Simulation summary

Calculations on Nb₂Pt (space group I4/mcm) (under 9 GPa pressure) with PET-MAD-S 1.6 (machine-learned potential) yield a wavenumber of the lowest-lying optical phonon at the Brillouin zone centre (negative if imaginary) of 91.07 cm^-1.